DFT results

Rh4HfCa3 in P4/mmm by r²SCAN => unscreened plasma energy of free electrons 4.89 eV, lowest plasmon 11.09 eV, plasmonic quality −ε1/ε2 at 633 nm 0.68, sunlight absorbed by an opaque piece 37 %, daylight through a 10 nm film 42 %, width of hyperbolic range 0.00 eV
Cu2SiS3 in Cmc2_1 by the RPA on formation and cohesion (on r2SCAN's orbitals) => cohesive energy by the RPA 3.78 eV per atom, formation energy by the RPA -0.579 eV per atom
AlGaCu2Te4 in I-42m, negative charge carriers (e⁻) by HSE06 + spin-orbit coupling => Seebeck coefficient at 600 K (doping 1e+18 per cm³) -463 μV/K, Seebeck coefficient at 600 K (doping 1e+19 per cm³) -270 μV/K, Seebeck coefficient at 600 K (doping 1e+20 per cm³) -112 μV/K
Ni4FePt3 in Pmm2 by GGA-PBEsol => formation energy -0.1 eV/atom
dibarium trisilicate (Ba2Si3O8) in P2_1/c, H_i defect by DD-RSH-CAM => transition level above valence band (+1/-1) 6.10 eV, transition level below conduction band (+1/-1) 2.65 eV
NbSr2N3 in C2/c, Vac_N defect, site (0.17, 0.34, 0.37), multiplicity 8, Wyckoff letter f by HSE (remark: further charges may be stable) => transition level above valence band (+2/+1) 1.05 eV, transition level below conduction band (+2/+1) 2.31 eV, transition level above valence band (+1/0) 2.52 eV, transition level below conduction band (+1/0) 0.84 eV, transition level above valence band (0/-1) 3.05 eV, transition level below conduction band (0/-1) 0.31 eV
TeSe2 in P-3m1, negative charge carriers (e⁻) by r2SCAN + spin-orbit coupling (remark: The undoped crystal's own electrons and holes change the coefficient by 10 μV/K or more up to 10¹⁸ per cm³ at 300 K, up to 10¹⁹ at 600 K and up to 10²⁰ at 900 K, and the second set's often at heavier doping and lower temperature too. Those values, of which some even have their sign reversed, hang on the gap, and on giving electrons and holes the same relaxation time. r2SCAN usually makes a gap too narrow. HSE06 gives these bands a gap of 0.15 eV) => highest power factor over relaxation time (with a coefficient of at least 100 microvolt per K, 600 K) 11 ×10¹⁰ W/(m K² s)
ZrCuInGa in Pmmm by r²SCAN => shear modulus 64.2 GPa, Young's modulus 161 GPa, Poisson ratio 0.26, density 7.97 g/cm³, hydrostatic bulk modulus 111 GPa, universal anisotropy index 0.13
In2La6CO in Fm-3m, (100) surface plane, terminated by La4CO over La2In2 by r²SCAN => work function 2.7 eV
ScPSe2S2 in P-1 by r2SCAN+rVV10 => field gradient Vzz (Sc) -1.91 ×10²¹ V/m², field gradient's asymmetry (Sc) 0.64, quadrupole coupling size (Sc) 10.2 MHz, highest NQR line (Sc) 2.09 MHz, field gradient Vzz (P) -1.48 ×10²¹ V/m², field gradient's asymmetry (P) 0.28
SrCaNI in P63mc by HSE => lattice constant a 3.900 Å, lattice constant c 15.09 Å, density 4.488 g/cm³, mean distance to the nearest neighbour 2.753 Å
VBa2O4 in I4/mmm by r2SCAN+U => volume 15 Å³/atom